Simulation summary

r²SCAN predicts that RuOF$_{2}$ (space group P2$_{1}$/c) has a rate of change of the band gap with pressure of 9.9 meV/GPa, a computed band gap volume deformation potential of -0.52 eV, a computed volume deformation potential of the minimum direct band gap of -0.57 eV, a logarithmic volume derivative of the magnetic moment of 0.13 and a bulk modulus of 52.7 GPa.

r²SCAN gives Li2PtH2 (space group Immm) a maximum ρλ over the transport axes of 492 ×10⁻¹⁶ Ω m².

r2SCAN+rVV10 predicts that Cs2PtCl4 (space group P4/mmm) (at 300 K) has a lattice thermal conductivity of 0.82 W/m·K, a monoisotopic lattice thermal conductivity of 0.82 W/m·K, a lattice thermal conductivity at a crystallite size of 100 nm of 0.64 W/m·K, a phonon thermal diffusivity D$_{ph}$ of 0.74 mm²/s, a ρc_v of 1.11 MJ/(m³ K) and a heat-capacity-weighted phonon–phonon linewidth in per cent of frequency of 6.6.

r2SCAN+U predicts that Y4U2O11 (space group C2) has a N$_{V}$ (300 K) of 5.1e+20 per cm³, an E(VB) − E(VB−1) in the spin channel of the valence-band maximum of 0.04 eV and a separation of the valence-band edges of the two spin channels of 1.11 eV.

r²SCAN gives YNi$_{4}$Sn$_{2}$ (space group I4/mcm) a ħω_p of 3.64 eV, an rms electron group velocity at E$_{F}$ of 3.71 ×10⁵ m/s, a bulk resistivity × electron mean free path of 14.3 ×10⁻¹⁶ Ω m², a min. plasma freq. of 3.20 eV, a maximum plasma frequency of 4.39 eV and a resistivity–mean free path product along the best axis of 10.3 ×10⁻¹⁶ Ω m².

r²SCAN gives Cu$_{2}$MgSiTeSe$_{3}$ (space group Cm) a frequency of the most intense Raman mode of 197 1/cm, an area fraction of the most intense Raman line in per cent of 43, a Raman scattering efficiency of the most intense mode of 5800 ×10⁻⁹ per cm per sr, a sum of the scattering efficiencies of all Raman lines of 14000 ×10⁻⁹ per cm per sr and a mean optical dielectric constant of 7.74.

r²SCAN gives the (100) Ni$_{4}$GeAs surface (space group P2$_{1}$/m) (NSP calculation) an electron work function of 4.72 eV.

r²SCAN gives the (100) surface of GdP5 (space group P21/m) (ending in half a plane of Gd over 3 P, 2 P, 2 P, 3 P, 2 Gd and 3 P, from the bulk band edges) a surface ionization energy of 4.29 eV.